Simulation summary

r2SCAN+U predicts that NiP4O11 (P21/c) has a m*_DOS (electrons) of 15 mₑ, a 300 K effective density of conduction-band states N_C of 1.4e+21 cm⁻³, an energy separation to the next conduction band of the same spin of 0.00 eV, a separation between E_c↑ and E_c↓ of 0.54 eV, an effective mass of holes of 37 mₑ and a hole DOS mass m_dh of 14 mₑ.
DFT-r2SCAN gives FrAl(SO4)2 (P-3) a m*_DOS (electrons) of 0.50 mₑ, a 300 K effective density of conduction-band states N_C of 8.9e+18 cm⁻³, an E_CB2 − E_CB1 of 1.73 eV, an effective mass of holes of 5.4 mₑ, a hole DOS mass m_dh of 8.2 mₑ and an effective density of states for holes at T = 300 K of 5.9e+20 cm⁻³.